1. InGa2NPAs (space group P1, No. 1): r2SCAN unit-cell volume 229.5 Å³, number of formula units Z 2
2. Ti3Pt3Ge2Si (space group I-4m2, No. 119): PET-OMAD-S (machine-learned potential) cell volume (18 atoms) 306.7 Å³, volume per atom 17.04 Å³